Computed values

At the SevenNet-0 (machine-learned potential) level, Sr3CrN3 in P6_3/m shows a volume of the conventional unit cell of 277.0 Å³ and a number of atoms in the cell of 14. At the r²SCAN level, Nb3AuC in Cmcm shows a volume of the conventional unit cell of 312.0 Å³ and a number of atoms in the cell of 20.